Y3SiO (Pnma, no. 62); DFT (r2SCAN); plasma frequency 1.48 eV; rms Fermi velocity 2.54 ×10⁵ m/s; resistivity times mean free path 64.5 ×10⁻¹⁶ Ω m²; lowest plasma frequency 1.25 eV; highest plasma frequency 1.67 eV; resistivity times mean free path along best axis 53.9 ×10⁻¹⁶ Ω m²
Fe2CoB2 (P4/mbm, no. 127); DFT (r2SCAN); plasma frequency 4.59 eV; rms Fermi velocity 3.64 ×10⁵ m/s; resistivity times mean free path 10.6 ×10⁻¹⁶ Ω m²; lowest plasma frequency 4.17 eV; highest plasma frequency 5.34 eV; resistivity times mean free path along best axis 7.98 ×10⁻¹⁶ Ω m²